| formula | symmetry | system | method | frequency ω at which the normalized cumulative κ$_{L}$ of 100 nm grains reaches 50% [cm^-1] | frequency ω at which the normalized cumulative κ$_{L}$ of 100 nm grains reaches 90% [cm^-1] |
|---|---|---|---|---|---|
| lithium tungstate-IV | C2/c | 300 K | r2SCAN | 66 | 283 |
| tetragonal CaMnGe | P4/nmm | 600 K | r2SCAN | 86 | 177 |